Computed values

Ni₂GaAl₂Si (nickel gallium aluminum silicide) (P-4m2) / r2SCAN meta-GGA / total magnetic moment per atom 0.00 μB per atom
CaRuRhP₂ (calcium ruthenium rhodium phosphide) (P4/nmm) / r2SCAN meta-GGA (remark: the magnetic order is undecided) / total magnetic moment per atom 0.08 μB per atom
CuThCl₆ (copper thorium chloride) (C2) / r2SCAN meta-GGA / total magnetic moment per atom 0.00 μB per atom
RuPo₂ (R3) / r²SCAN+rVV10 / total magnetic moment per atom 0.00 μB per atom
ScCuSb₂ (scandium copper antimonide) (P4/nmm) / r²SCAN+rVV10 / total magnetic moment per atom 0.00 μB per atom
BiCdO₂Br (P2₁/m) / vdW-DF3-opt2 / total magnetic moment per atom 0.00 μB per atom
K₄Ni₃F₁₂ (potassium nickel fluoride) (I4/mmm) / r²SCAN+U (remark: the magnetic order is undecided) / total magnetic moment per atom 0.00 μB per atom
HB₃O₄ (I2₁2₁2₁) / r2SCAN meta-GGA / total magnetic moment per atom 0.00 μB per atom
InTiNbN4 (Ima2) / r2SCAN meta-GGA / total magnetic moment per atom 0.00 μB per atom
Ba-Pt-In compound BaPtIn₂ (Cmcm) / r2SCAN meta-GGA / total magnetic moment per atom 0.00 μB per atom
AcSCl (F-43m) / r2SCAN meta-GGA / total magnetic moment per atom 0.00 μB per atom
bracewellite (CrO(OH)) / r2SCAN meta-GGA / total magnetic moment per atom 0.00 μB per atom